Computed values

Calculations on HfNbO4 (space group I-4m2) with DFT (r2SCAN) yield a cell volume (12 atoms) of 163.5 Å³.
With DFT (r2SCAN), we obtain for KTlBi (space group C2/m) a cell volume of 443.3 Å³ and a number of formula units Z of 4.
Calculations on La2Zn5Al3 (space group P-4m2) with DFT (PBEsol) yield a cell volume (10 atoms) of 193.9 Å³.
With DFT (PBEsol), we obtain for trigonal Ga₂In₄P₃As₃ (space group No. 156) a cell volume (12 atoms) of 299.3 Å³ and a volume per atom of 24.94 Å³.
Calculations on orthorhombic Al₆Mn₆Dy (space group No. 44) with DFT (r2SCAN) yield a cell volume (Z = 2) of 404.8 Å³ and a volume per atom of 15.57 Å³.
Calculations on orthorhombic TaAsSe (space group No. 71) with PET-OMat-S (machine-learned potential) yield a cell volume (Z = 4) of 228.2 Å³.
With DFT (r2SCAN), we obtain for Ac2CoNpO7 (space group Imma) a cell volume (Z = 4) of 662.2 Å³ and a volume per atom of 15.05 Å³.
With rev-vdW-DF2, we obtain for tetragonal CdK₂Br₂F₂ (space group No. 139) a cell volume (Z = 2) of 333.1 Å³ and a volume per atom of 23.79 Å³.
Calculations on AgMg2OH3 (space group P4/mmm) with MACE-MPA-0 (machine-learned potential) yield a cell volume of 81.60 Å³ and a number of atoms in the cell of 7.
Calculations on OsGa2 (space group Fddd) with DFT (r2SCAN) yield a cell volume (24 atoms) of 339.1 Å³.
Calculations on HfTiN2 (space group I41/amd) with DFT (r2SCAN) yield a cell volume of 170.0 Å³ and a number of formula units Z of 4.
Calculations on hexagonal GaBaSi (space group No. 187) with DFT (r2SCAN) yield a cell volume of 80.19 Å³ and a number of atoms in the cell of 3.